Computed values

Formula, Symmetry, Method, Result
barium indium germanide Ba₃In₂Ge₄, C2/m, DFT (r2SCAN), (ρλ)_max (worst transport axis) 32.2 ×10⁻¹⁶ Ω m²
Ti4W, P21/m, DFT (r2SCAN), (ρλ)_max (worst transport axis) 19.9 ×10⁻¹⁶ Ω m²
Co2Ni3, C2/m, DFT (r2SCAN), (ρλ)_max (worst transport axis) 13.6 ×10⁻¹⁶ Ω m²; transport spin polarization 69 %
elemental phosphorus, Imma, DFT (r2SCAN), (ρλ)_max (worst transport axis) 92.8 ×10⁻¹⁶ Ω m²